First-principles data

DFT (PBEsol) gives TaReP [Pnma, No. 62] a magnetic moment of 0.00 μB/formula unit.
r2SCAN meta-GGA gives SrCa<sub>3</sub>Ti<sub>4</sub>O<sub>12</sub> [Pm, No. 6] a total spin moment per formula unit of 0.00 μB.
r2SCAN+rVV10 predicts that Pr<sub>2</sub>ThS<sub>5</sub> [Pnma, No. 62] (remark: 4f moments left out) has a net magnetic moment of 0.00 μB per formula unit.
r2SCAN+U+rVV10 predicts that Fe<sub>3</sub>O(HPO<sub>4</sub>)<sub>2</sub>(OH)<sub>3</sub> [Cm, No. 8] (remark: the magnetic order is undecided) has a total magnetic moment of 5.00 μB/formula unit.
r2SCANh gives Zr3TiGe4O12 [Pm] a magnetic moment of 0.00 μB per formula unit.
r2SCAN meta-GGA gives ZnGa2S4 [Fd-3m] a total spin moment of 0.00 μB per formula unit.
r2SCAN meta-GGA gives PdAlO2 [R-3m] a total magnetic moment of 0.00 μB/formula unit.
DFT (PBEsol) gives PtRhNi [P3m1] (remark: another spin order may be lower) a net magnetic moment of 1.59 μB per formula unit.
r2SCAN+rVV10 predicts that anatase TiO2 [I41/amd] has a total spin moment per formula unit of 0.00 μB.
HSE06 hybrid DFT gives AgCdGaTe3 [Cm] a magnetic moment of 0.00 μB per formula unit.
r2SCAN meta-GGA gives Cr<sub>6</sub>OsO<sub>12</sub> [R-3, No. 148] (remark: another spin order may be lower) a net magnetic moment of 17.99 μB per formula unit.
r2SCAN+U gives double perovskite strontium copper tellurate a magnetic moment of 0.00 μB per formula unit.
GAM predicts that RbFeS2 [C2/c] has a net moment of 0.00 μB/formula unit.
r2SCAN meta-GGA gives Y<sub>2</sub>Ge<sub>3</sub> [P-1, No. 2] a magnetic moment of 0.00 μB per formula unit.
DFT (PBEsol) gives Na<sub>6</sub>Ba<sub>2</sub>SrTe<sub>6</sub> [R-3, No. 148] a net magnetic moment of 0.00 μB per formula unit.
r2SCAN+U gives CaMn3O6 [P21/c] a magnetic moment of 0.00 μB per formula unit.